Calculations on ZnSnSi2O7 (C2/c) with GW (G0W0 from HSE06) yield a calculated maximum bandgap in the neighbourhood of the Fermi energy of 5.982 eV and a calculated energy gap between occupied and unoccupied states of 5.982 eV.